{"formula": "Fe3Ti2Si", "sg": "No. 71", "xc": "r2SCAN+rVV10", "volume of the conventional unit cell (24 atoms) [Å³]": 279.8}
{"formula": "PtCoF6", "sg": "No. 148", "xc": "r2SCAN", "volume of the conventional unit cell (hexagonal axes, Z = 3) [Å³]": 294.2}
{"formula": "InNiRhMg", "sg": "No. 216", "xc": "HSE06", "volume of the conventional unit cell (16 atoms) [Å³]": 239.8}
{"formula": "Ti2CN", "sg": "P4/nmm", "xc": "r2SCAN", "volume of the conventional unit cell (Z = 2) [Å³]": 78.40}
{"formula": "Zn3PdZr3", "sg": "No. 44", "xc": "r2SCAN", "volume of the conventional unit cell [Å³]": 254.1, "number of atoms in the cell": 14, "volume per atom [Å³]": 18.15}
{"formula": "Ga2Zn2YSr", "sg": "No. 164", "xc": "r2SCAN", "volume of the conventional unit cell [Å³]": 134.0, "number of atoms in the cell": 6}
{"formula": "Ni4Pd3Pt2", "sg": "C2/m", "xc": "r2SCAN", "volume of the conventional unit cell (Z = 2) [Å³]": 239.9, "volume per atom [Å³]": 13.33}
{"formula": "CuSr", "sg": "No. 166", "xc": "PET-OMat-S (machine-learned potential)", "volume of the conventional unit cell (hexagonal axes, 12 atoms) [Å³]": 371.7}
{"formula": "FeNi3", "sg": "No. 123", "xc": "EAM (force field)", "volume of the conventional unit cell (4 atoms) [Å³]": 42.32}
{"formula": "ZrTe2Br2", "sg": "C2/m", "xc": "r2SCAN+rVV10", "volume of the conventional unit cell [Å³]": 616.6, "number of formula units Z": 4}
{"formula": "Ho5In3", "sg": "Pbam", "xc": "r2SCAN", "volume of the conventional unit cell (Z = 2) [Å³]": 443.8}
{"formula": "Ge5SnS5Se", "sg": "No. 6", "xc": "PBEsol", "volume of the conventional unit cell [Å³]": 245.8, "number of atoms in the cell": 12}
{"formula": "Ga4Mn2Hf3", "sg": "No. 12", "xc": "r2SCAN", "volume of the conventional unit cell (Z = 2) [Å³]": 304.9}
{"formula": "Ir2MoTi3", "sg": "No. 65", "xc": "PET-MAD-S 1.6 (machine-learned potential)", "volume of the conventional unit cell [Å³]": 181.6, "number of atoms in the cell": 12, "volume per atom [Å³]": 15.14}
{"formula": "V3B4", "sg": "No. 71", "xc": "PBEsol", "volume of the conventional unit cell [Å³]": 116.9, "number of formula units Z": 2, "volume per atom [Å³]": 8.347}
{"formula": "Hg2Mg4STe5", "sg": "No. 156", "xc": "HSE06", "volume of the conventional unit cell [Å³]": 307.3, "number of atoms in the cell": 12}
{"formula": "Sr2MnNbO6", "sg": "C2/c", "xc": "r2SCAN+U", "volume of the conventional unit cell [Å³]": 502.0, "number of formula units Z": 4, "volume per atom [Å³]": 12.55}
{"formula": "HfMo5", "sg": "P4/mmm", "xc": "optB88-vdW", "volume of the conventional unit cell [Å³]": 99.21, "number of atoms in the cell": 6}
{"formula": "Ba3KN", "sg": "No. 194", "xc": "r2SCAN", "volume of the conventional unit cell [Å³]": 516.5, "number of formula units Z": 2}
{"formula": "TiO2", "sg": "No. 180", "xc": "Buckingham (force field)", "volume of the conventional unit cell (9 atoms) [Å³]": 192.6}
{"formula": "RhFeMgO4", "sg": "No. 91", "xc": "r2SCAN+U", "volume of the conventional unit cell [Å³]": 299.0, "number of formula units Z": 4}
{"formula": "LiNbO3-type ZnTiO3", "sg": "R3c", "xc": "MACE-MPA-0+D3(BJ) (machine-learned potential)", "volume of the conventional unit cell (hexagonal axes) [Å³]": 313.0, "number of formula units Z": 6}
{"formula": "ZnAg2SiS4", "sg": "No. 82", "xc": "PET-OMat-S (machine-learned potential)", "volume of the conventional unit cell (16 atoms) [Å³]": 340.5, "volume per atom [Å³]": 21.28}
{"formula": "Cu3Si", "sg": "No. 59", "xc": "PBEsol", "volume of the conventional unit cell (Z = 2) [Å³]": 92.24}